DFT results

Formula  Space group  Case  Functional  Remark  Result
1T-hafnium ditelluride  -  dilute Mn dopant  r²SCAN+rVV10  it replaces Hf  heat of solution at saturation 0.39 eV; change of volume -3.9 Å³ per solute atom; solute moment 3.9 μB
Cu3Au-type GeMn3  -  dilute Sr dopant  r²SCAN  it replaces Mn  heat of solution at saturation 4.65 eV; change of volume 33.4 Å³ per solute atom
LuNaO8Pd6  Pm-3  dilute Mo dopant  r²SCAN  it replaces Lu  heat of solution at saturation 3.76 eV; change of volume -0.5 Å³ per solute atom; solute moment 1.3 μB
Ge3La2Zn6  P-62m  dilute In dopant  r²SCAN  it replaces Ge  heat of solution at saturation 0.47 eV; change of volume 10.4 Å³ per solute atom